Calculated properties

## LaNiSb<sub>3</sub> [Pbcm]
DFT (r2SCAN) results
imaginary part of the interband dielectric function at 0.5 eV: 65
imaginary part of the interband dielectric function at 0.75 eV: 54
imaginary part of the interband dielectric function at 1 eV: 30
imaginary part of the interband dielectric function at 1.25 eV: 23
imaginary part of the interband dielectric function at 1.5 eV: 20
imaginary part of the interband dielectric function at 2 eV: 16

## ZrSnSe<sub>4</sub>, ultrathin sheet, +0.5% biaxial strain in its plane
DFT (r2SCAN) results
nearest-neighbor distance averaged over all atoms: 2.699 Å
height difference Δz between the highest and lowest atoms: 3.134 Å
shortest Zr–X distance (X in the first shell): 2.697 Å
longest Zr bond length in the first coordination shell: 2.754 Å

## BiScS3 [R3c]
DFT (r2SCAN) results
high-frequency dielectric constant: 9.25
lattice contribution to the static dielectric constant: 30.3
refraction index: 3.04
birefringence: 0.099
reflectance in the transparent region below the gap: 0.255
electronic polarizability volume: 21.0 Å³ per formula unit

## PdAu<sub>2</sub>Sn<sub>2</sub>Sb<sub>2</sub> [C2/m]
DFT (r2SCAN) results
modulus of rigidity: 27.3 GPa
Young's modulus (Y): 74.1 GPa
Poisson coefficient: 0.36
crystal density: 10 g/cm3
bulk modulus B: 84.9 GPa
universal anisotropy index A^U: 0.82

## Ga<sub>5</sub>P<sub>3</sub>Se<sub>3</sub> [Pmc2<sub>1</sub>], wavelength: 430, thickness: 400, diameter: 20, bias: 0.8, gap: HSE06, bands: semilocal, shift: 0.07
AMSET (on r²SCAN's bands) results
remark: with an input set by hand
μ<sub>e</sub> in the photodiode: 207.2 cm²/(V s)
mobility μ<sub>p</sub> of holes in the photodiode material: 39.3 cm²/(V s)

## Ba2P2S6 [P21/c]
r²SCAN+rVV10 and r²SCAN results
hole–LO-phonon Fröhlich coupling α<sub>h</sub>: 3.30
polaron binding energy for holes: 80 meV
hole-polaron mass m<sub>pol</sub>: 4.0 mₑ
effective longitudinal optical phonon frequency: 23 meV

## D022 VAl<sub>3</sub> [I4/mmm], +0.5% biaxial strain in the (110) plane
hybrid DFT (HSE06) results
wavenumber of the lowest-lying optical phonon at the Brillouin zone centre (negative if imaginary): 223.7 cm-1

## Sc<sub>2</sub>Pd<sub>4</sub>GeSi [Amm2]
DFT (r2SCAN) results
remark: metallic, and in good metals electrons carry most of the heat
Pugh ratio (K/G): 2.59
speed of sound (longitudinal): 5.31 km/s
transverse wave speed c<sub>T</sub>: 2.68 km/s
average sound velocity: 3.00 km/s
θ<sub>Debye</sub>: 353 K
κ<sub>L</sub>,min: 0.93 W/m·K

## MnIr<sub>5</sub>Sn<sub>6</sub> [P-62m], close pair
CHGNet 0.3.0 (machine-learned potential) results
pair interaction energy E<sub>int</sub> (negative values indicate attraction): 0.269 eV

## NaPu2F7 [R-3m, #166]
DFT (r2SCAN) results
abs(m<sub>spin</sub>) on Pu (SOC): 4.15 Bohr magnetons

## TaNbAs<sub>2</sub>P<sub>2</sub> [Cm]
PET-OMAD-S (machine-learned potential) results
V/N: 17 Å^3/atom

## SrPd3Si2 [Imma]
DFT (r2SCAN) results
V/N: 18 Å^3/atom

## Fe<sub>3</sub>Rh<sub>4</sub> [I4/mmm]
DFT (r2SCAN) results
bulk modulus B<sub>0</sub>: 212 GPa

## TmSeF [Pnma]
DFT (r2SCAN) results
minimum Tm–F interatomic distance: 2.23 Å
minimum Tm–Se interatomic distance: 2.79 Å

## Tb<sub>4</sub>FeGa<sub>12</sub> (110) [Im-3m], terminated by a half layer of Ga, with Tb<sub>2</sub>Ga<sub>2</sub> beneath and, on the other side, terminated by a half layer of Ga, with 2 Ga and Tb<sub>2</sub>FeGa<sub>2</sub> beneath
DFT (r2SCAN) results
γ<sub>avg</sub>: 1.24 J m-2
average tensile surface stress (τ<sub>11</sub> + τ<sub>22</sub>)/2: 0.7 N/m

## K<sub>2</sub>Tl<sub>2</sub>ZnF<sub>6</sub> [C2/m]
DFT (r2SCAN) results
V/N: 19 Å^3/atom

## clinopyroxene CaFeSi<sub>2</sub>O<sub>6</sub>
r²SCAN+U results
mean Bader basin volume V<sub>Bader</sub> of Ca: 11.7 Å^3
mean Bader basin volume V<sub>Bader</sub> of Fe: 9.2 Å^3
mean Bader basin volume V<sub>Bader</sub> of Si: 2.8 Å^3
mean Bader basin volume V<sub>Bader</sub> of O: 14.4 Å^3

## Ir4Al [I4/m]
DFT (r2SCAN) results
imaginary part of the interband dielectric function at 0.5 eV: 52
imaginary part of the interband dielectric function at 0.75 eV: 64
imaginary part of the interband dielectric function at 1 eV: 63
imaginary part of the interband dielectric function at 1.25 eV: 55
imaginary part of the interband dielectric function at 1.5 eV: 61
imaginary part of the interband dielectric function at 2 eV: 42

## InSn [P4/mmm], -1% uniaxial strain along [100]
DFT (LDA) results
remark: doubtful: the k-mesh, or the interpolation on it, may be too coarse; without LO-TO splitting
maximum zone-center phonon frequency (no LO-TO splitting): 94 cm-1

## a-Te-Ge-As (20 at.% Ge and 19 at.% As, balance Te)
r²SCAN+rVV10 results
remark: a learned potential made the glass; this method failed its lab check; its conductivities tend to be low
Allen-Feldman thermal conductivity at 100 K: 0.130 W/m·K
Allen-Feldman thermal conductivity at 150 K: 0.135 W/m·K
Allen-Feldman thermal conductivity at 200 K: 0.137 W/m·K
Allen-Feldman thermal conductivity at 250 K: 0.138 W/m·K
Allen-Feldman thermal conductivity at 400 K: 0.139 W/m·K
Allen-Feldman thermal conductivity at 500 K: 0.139 W/m·K

## K<sub>2</sub>NiP<sub>2</sub> [Cmcm]
DFT (r2SCAN) results
bulk modulus B<sub>0</sub>: 27 GPa

## GdIn<sub>3</sub> (110) [Pm-3m], terminated by a half layer of In, with GdIn beneath
DFT (r2SCAN) results
surface energy: 0.9 J m-2

## ZrP<sub>2</sub>S<sub>6</sub> [Fdd2]
r²SCAN+rVV10 and r²SCAN results
hole–LO-phonon Fröhlich coupling α<sub>h</sub>: 2.03
polaron binding energy for holes: 79 meV
hole-polaron mass m<sub>pol</sub>: 2.6 mₑ
effective longitudinal optical phonon frequency: 38 meV

## NiTa<sub>2</sub>Te<sub>2</sub>O<sub>10</sub> [P-1]
r²SCAN+U results
Ta quadrupolar coupling constant C<sub>Q</sub> (absolute value): 1463 MHz
position of the highest-frequency peak in the tantalum NQR spectrum: 305 MHz
main component V<sub>zz</sub> of the EFG tensor at Te: -51.0 ×10²¹ V/m²
η<sub>Q</sub>(Te): 0.24

## CoGe [P-62m]
DFT-PBEsol results
bulk modulus B<sub>0</sub>: 179 GPa

## Y<sub>3</sub>Ru<sub>2</sub>Al<sub>9</sub> [Immm]
DFT (r2SCAN) results
remark: metallic, and in good metals electrons carry most of the heat
Pugh ratio (K/G): 1.45
speed of sound (longitudinal): 6.60 km/s
transverse wave speed c<sub>T</sub>: 3.96 km/s
average sound velocity: 4.38 km/s
θ<sub>Debye</sub>: 495 K
κ<sub>L</sub>,min: 1.2 W/m·K

## Mg2OS [Pmmn]
r²SCAN shifted to the HSE06 gap results
n<sub>∞</sub>: 2.04
high-frequency dielectric constant: 4.17
index of refraction at 589 nm: 2.09
Δn (long-wavelength limit): 0.046
birefringence at a wavelength of 589 nm: 0.052
Abbe value: 29

## LiAgHgSiSe<sub>3</sub>Te [P1]
DFT-PBEsol results
remark: without LO-TO splitting
maximum zone-center phonon frequency (no LO-TO splitting): 410 cm-1

## La2InO2 [I4/mmm]
DFT (r2SCAN) results
effective mass of electrons: 1.30 mₑ

## UIr<sub>2</sub>Ge<sub>2</sub> [P4/nmm]
DFT-PBEsol results
remark: not the ground state
N(E) within ~0.2 eV of E<sub>F</sub>: 1.825 states/eV per atom
spin polarization ratio near the Fermi energy: 61.99 %
maximum atom-resolved spin moment: 1.532 Bohr magnetons

## KNaLaNbO<sub>5</sub> [P4/nmm], at 300 K
DFT (r2SCAN) results
size of cubic forces relative to harmonic forces in per cent for classical thermal motion: 16
% of heat-carrying phonon scattering from 4ph processes: 12
off-diagonal contribution to lattice thermal conductivity in percent: 13

## PdRuCl<sub>6</sub> [C2/m]
r²SCAN+rVV10 results
hull distance: 18 meV/atom
cohesion energy: 3.12 eV/atom
crystal density: 3.73 g/cm3